Calculated properties

r2SCAN+rVV10 gives Pm-3m thallium chloride (100)/Pm-3m strontium titanate (100) a work of separation of 0.575 J/m², a shortest distance across of 2.71 Å and an interface dipole of -0.914 eV.
r2SCAN+rVV10 predicts that Fd-3m Pd13Te3(100)/I4/mmm Sr2ZnN2(001) (remark: this method failed a lab check: work of separation) has a work of separation of 1.55 J/m².
r2SCAN+rVV10 predicts that Pm-3m MgAg(111)/R-3m strontium nitride bromide (0001) (remark: this method failed a lab check: work of separation) has a work of separation of 0.42 J/m².
r2SCAN+rVV10 gives R-3c titanium(III) oxide (0001)/F-43m zinc telluride (110), fit 3 (remark: this method failed a lab check: work of separation) a work of separation of 1.15 J/m².
r2SCAN+rVV10 predicts that tin(100) bonded to Ta-terminated tantalum nitride (10−12) (tungsten carbide type) has a work of separation of 2.86 J/m², a contact angle of 0 degrees and a spacing of 2.02 Å.
r2SCAN+rVV10 gives ruthenium(0001) bonded to zirconia(001) (tetragonal zirconia type) (remark: this method failed a lab check: a work of adhesion's change between two substrates) a work of separation of 1.66 J/m², a work of adhesion (at most twice the metal's surface energy) of 1.66 J/m² and a contact angle of 119 degrees.
r2SCAN+rVV10 predicts that R-3m PtCoO2(01-12) on I-42d CdSiAs2(101) (remark: this method failed a lab check: work of separation) has a work of separation of 1.20 J/m².
r2SCAN+rVV10 gives Pnma lanthanum gallate (001)/F-43m gallium antimonide (110) a work of separation of 0.77 J/m², a shortest distance across of 1.93 Å and an interface dipole of -0.40 eV.